With HSE06, we obtain for a strontium-on-hafnium substitution complexed with a tantalum-on-hafnium substitution in ordered Hf0.5Zr0.5O2 in Pc (ordered alloy phase) a metastable transition level above valence band (0/-1) of 0.90 eV, a metastable transition level below conduction band (0/-1) of 4.68 eV, a metastable transition level above valence band (-3/-4) of 5.45 eV and a metastable transition level below conduction band (-3/-4) of 0.13 eV.
Calculations on a boron-on-aluminum substitution complexed with a carbon-on-nitrogen substitution in AlN with HSE06 (remark: B_Al–C_N(+3) has rearranged away from the named sites) yield a metastable transition level above valence band (+4/+3) of 0.37 eV and a metastable transition level below conduction band (+4/+3) of 5.23 eV.
Calculations on Ga on P's site in zinc-blende InP in F-43m with HSE06 (remark: Ga_P(+1) can rearrange into a lower defect) yield a metastable transition level above valence band (+2/+1) of 0.04 eV and a metastable transition level below conduction band (+2/+1) of 1.32 eV.
With r²SCAN, we obtain for Ca on Hf's site next to Mg on Hf's site in monoclinic HfO2 in P21/c (remark: the host may rearrange around Ca_Hf–Mg_Hf(-2)) a metastable transition level above valence band (-1/-2) of 0.56 eV and a metastable transition level above valence band (-2/-3) of 1.19 eV.